Computed values

Tb3ReO7 (space group Amm2) by DFT (r2SCAN) -> energy of formation -3.2 eV/atom
Cu2P8Se3I2 (space group Pbcm) by r2SCAN+rVV10 -> nearest neighbours (P–P) 2.20 Å, nearest neighbours (Cu–P) 2.21 Å, nearest neighbours (P–Se) 2.27 Å, nearest neighbours (Cu–I) 2.59 Å
ordered Si0.5Sn0.5 (space group P-6m2), -0.8% biaxial strain in the (0001) plane by GFN1-xTB (tight binding) -> volume 27 Å³/atom
Y2Ru3Al (space group P63/mmc) by DFT (r2SCAN) -> bulk modulus 141 GPa